Computed values

Within PET-OMAD-S (machine-learned potential), MgZnS2 (I41/amd) is found to have a unit cell volume of 265.9 Å³, a number of formula units Z of 4 and a volume per atom of 16.62 Å³.

Within PBEsol, WSi3O8 (C2) is found to have a unit cell volume (Z = 2) of 391.1 Å³.

Within PBEsol, monoclinic InTi3N (C2/m, no. 12) is found to have a cell volume V (Z = 4) of 293.3 Å³.

YScAlN3 (P3m1) was studied in PET-MAD-S 1.6 (machine-learned potential), where its unit cell volume equals 68.18 Å³ and its number of atoms in the cell equals 6.

Within optB88-vdW, trigonal W7Ta2 (P-3m1, no. 164) is found to have a conventional cell volume (Z = 1) of 148.6 Å³.

monoclinic TiVGe4 (C2/m, no. 12) was studied in optB88-vdW, where its unit-cell volume equals 192.1 Å³ and its number of formula units Z equals 2.

Fe4Ni3Pt2 (I4/mmm) was studied in r2SCAN, where its unit cell volume (18 atoms) equals 222.8 Å³.

rhombohedral MgCuSe2 (R3m, no. 160) was studied in PET-OMat-S (machine-learned potential), where its unit cell volume (hexagonal axes, 12 atoms) equals 285.3 Å³.

Within r2SCAN+rVV10, GaAlTeSe2 (Cc) is found to have a volume of the conventional unit cell of 533.8 Å³ and a number of formula units Z of 4.

trigonal GeSn3S5Te3 (P3m1, no. 156) was studied in rev-vdW-DF2, where its cell volume equals 306.4 Å³, its number of atoms in the cell equals 12 and its volume per atom equals 25.54 Å³.

tetragonal AuSrSi3 (I4mm, no. 107) was studied in revPBE+D3(BJ), where its volume of the conventional unit cell equals 187.1 Å³ and its number of formula units Z equals 2.

rhombohedral In2Se2S (R3m, no. 160) was studied in r2SCAN+rVV10, where its cell volume (hexagonal axes) equals 397.0 Å³, its number of formula units Z equals 3 and its volume per atom equals 26.47 Å³.

orthorhombic AgK3O2 (Ibam, no. 72) was studied in SevenNet-l3i5 (machine-learned potential), where its unit-cell volume equals 515.6 Å³ and its number of formula units Z equals 4.

Within PBE+U, tetragonal ZnLu2EuO5 (I4/mcm, no. 140) is found to have a cell volume V (36 atoms) of 458.6 Å³.

monoclinic MnAg10K42Te27 (C2, no. 5) was studied in r2SCAN, where its conventional cell volume equals 6861 Å³, its number of formula units Z equals 2 and its volume per atom equals 42.88 Å³.

Within r2SCAN, KAgF4 (I4/mcm) is found to have a cell volume (24 atoms) of 394.3 Å³ and a volume per atom of 16.43 Å³.

Within PET-OMAD-S (machine-learned potential), orthorhombic Zr5Si (Cmmm, no. 65) is found to have a unit-cell volume of 242.2 Å³ and a number of formula units Z of 2.

Within HSE06, tetragonal Ga2YAg3Se6 (I-4, no. 82) is found to have a unit-cell volume (Z = 4) of 1294 Å³.

orthorhombic MoV (Cmmm, no. 65) was studied in LAK, where its unit cell volume (4 atoms) equals 60.28 Å³ and its volume per atom equals 15.07 Å³.

Within r2SCAN+rVV10, orthorhombic AuNa2Sb (Cmcm, no. 63) is found to have a volume of the unit cell of 401.8 Å³ and a number of atoms in the cell of 16.

MgLi5 (P-62m) was studied in PBEsol, where its volume of the conventional unit cell equals 120.4 Å³ and its number of atoms in the cell equals 6.

hexagonal PtMo (P-6m2, no. 187) was studied in PET-MAD-S 1.6 (machine-learned potential), where its unit cell volume (2 atoms) equals 30.56 Å³.

Within PET-OMAD-S (machine-learned potential), tetragonal Al3Ru2In (P4/mmm, no. 123) (remark: doubtful: it relaxed to a cell whose proportions differ from the given one's by over 8%) is found to have a unit-cell volume of 92.65 Å³ and a number of atoms in the cell of 6.

Within SCAN, hexagonal InPd (P6/mmm, no. 191) is found to have a volume of the conventional unit cell (Z = 3) of 120.4 Å³.